Computed values

According to rVV10, ordered HgGaS1.5Se0.5 [Cm, no. 8] has a unit cell volume (16 atoms) of 399.7 Å³ and a volume per atom of 24.98 Å³.
At the r²SCAN level, Mg3RhCu2 [P-3m1] shows a unit cell volume of 89.93 Å³ and a number of atoms in the cell of 6.
At the r2SCAN+rVV10 level, LiCdSb [Pnma, no. 62] shows a unit-cell volume of 287.4 Å³, a number of atoms in the cell of 12 and a volume per atom of 23.95 Å³.
According to LDA, delta′-dititanium nitride has a volume of the unit cell (12 atoms) of 144.5 Å³.